{"formula": "Ti3Ni2Ga4", "sg": "C2/m", "xc": "r2SCAN", "magnetic moment per formula unit [μB]": 1.93}
{"formula": "CoCu2Sr2O2Se2", "sg": "I4/mmm, no. 139", "xc": "LDA", "remark": "other calculations of this phase find no net moment", "magnetic moment [μB/formula unit]": 2.11}
{"formula": "Cu2MnS3", "sg": "Cmc21", "xc": "r2SCAN", "magnetic moment [μB/formula unit]": 3.0}
{"formula": "W3Sb2O12", "sg": "P63, no. 173", "xc": "r2SCAN+U+rVV10", "net moment [μB per formula unit]": 0.00}
{"formula": "CoCu4O3", "sg": "Ima2, no. 46", "xc": "PBE+U", "remark": "another spin order may be lower", "net magnetic moment [μB/formula unit]": 3.00}
{"formula": "FeBaSO6", "sg": "P312, no. 149", "xc": "M08-SO", "remark": "another spin order may be lower", "magnetic moment [μB per formula unit]": 2.00}
{"formula": "Ga2Nb2GeSi", "sg": "Cmcm, no. 63", "xc": "r2SCAN", "magnetic moment [μB/formula unit]": 0.00}
{"formula": "PdMgBr6", "sg": "P-31c, no. 163", "xc": "r2SCAN", "total spin moment [μB/formula unit]": 0.00}
{"formula": "Ti3Te2", "sg": "I4/mmm, no. 139", "xc": "r2SCAN+rVV10", "total magnetic moment [μB/formula unit]": 0.00}
{"formula": "Ru2CoCuAl4", "sg": "P4mm", "xc": "r2SCAN", "total spin moment per formula unit [μB]": 0.42}
{"formula": "SrOs2O6", "sg": "R32", "xc": "r2SCAN", "total magnetic moment per formula unit [μB]": 0.00}
{"formula": "Ni6Ge3Sb", "sg": "Amm2, no. 38", "xc": "r2SCAN", "magnetic moment [μB per formula unit]": 0.00}
{"formula": "hexagonal CsNiF3", "sg": "P63/mmc", "xc": "r2SCAN+U", "remark": "the magnetic order is undecided", "total magnetic moment per formula unit [μB]": 2.0}
{"formula": "Mn6O11F", "sg": "Amm2", "xc": "r2SCAN+U", "net magnetic moment [μB per formula unit]": 13.00}
{"formula": "In2MgSc3", "sg": "C2/m, no. 12", "xc": "r2SCAN", "total magnetic moment [μB per formula unit]": 0.00}
{"formula": "Pt3Pd2Co3", "sg": "P3m1, no. 156", "xc": "r2SCAN+rVV10", "remark": "another spin order may be lower", "magnetic moment [μB/formula unit]": 7.87}